First-principles data

| Compound | Symmetry | Case | Functional | Result |
|---|---|---|---|---|
| Ti2Ta2AlC3 | P6_3/mmc | - | r2SCAN meta-GGA | magnetization M 0.00 μB/atom |
| Sr2CaSnTe4(0 0 1) surface | P2/m | terminated by a half layer of SrSn, with 2 Te beneath | r2SCAN+rVV10 | surface energy 0.65 J/m^2 |
| Tl2MnPdBr6 | C2/m | - | r2SCAN+U+rVV10 shifted to the HSE06 gap | computed absorption onset energy minus bandgap 0.02 eV; direct absorption onset at α = 10 μm⁻¹ 2.45 eV; direct absorption coefficient at 589 nm 4.0 per μm; limiting efficiency of a 0.5-micrometre-thick solar cell based on the direct absorption spectrum 23.0 % |
| PdPtAl3 | P3m1 | - | r2SCAN meta-GGA | 4d-projected electron count per Pd site in the occupied bands 9.3; occupied Pd 4d band center relative to the Fermi level -4.25 eV; 5d-projected electron count per Pt site in the occupied bands 9.0; occupied Pt 5d band center relative to the Fermi level -4.57 eV; 3p-projected electron count per Al site in the occupied bands 2.1; occupied Al 3p band center relative to the Fermi level -4.03 eV |
| V4GaAsN2 | P-6m2 | - | r2SCAN meta-GGA | reflectivity (450 nm) 49 %; reflectivity (550 nm) 56 %; reflectivity (633 nm) 53 %; reflectivity (650 nm) 54 % |
| Mg2Cd2Se3Te | C2 | - | SCAN | computed widest band gap in the vicinity of the Fermi level 1.885 eV; computed energy of the lowest unoccupied state relative to the highest occupied state 1.885 eV |
| Mg3ZnO4 | Pm-3m | - | r2SCAN+rVV10 | formation energy -2.67 eV per atom |
| ericlaxmanite (Cu4O(AsO4)2) | - | - | r2SCAN meta-GGA | ΔE to next VB (same spin) 0.00 eV |